First-principles data

Task: estimate the r²SCAN with HSE06 band edges result for chlorine replacing oxygen in C-type Sc2O3.
Answer: E_ZPL (hole capture, initial charge 0) 4.89 eV, relaxation energy for hole capture in charge state 0 1.10 eV, average phonon energy ⟨ħω⟩ for hole trapping at a defect of charge 0 60 meV, Huang–Rhys factor S (lower bound, hole capture, q = 0) 18.2, classical hole capture barrier from the configuration coordinate diagram (initial charge 0) 3.25 eV and free-to-bound emission peak (radiative hole capture, initial q = 0) 3.78 eV